{"formula": "CaOBr", "sg": "C2/m, #12", "xc": "rVV10", "unit cell volume [Å³]": 260.9, "number of formula units Z": 4}